Ziman's formula (on r2SCAN's electron-phonon coupling, with PBEsol's spin-orbit correction) run on rhombohedral K2Mo3O12Re (space group R-3m, rhombohedral), spin-orbit: if heavy finished: rise of the phonon-limited resistivity with temperature at 300 K = 0.499 % per K